[r2SCAN+rVV10] C14H18Cl2N6O6Pd [P-1]: shear modulus = 5.2 GPa, Young's modulus = 13.9 GPa, Poisson ratio = 0.33, density = 1.90 g/cm³, hydrostatic bulk modulus = 13.2 GPa, universal anisotropy index = 4.9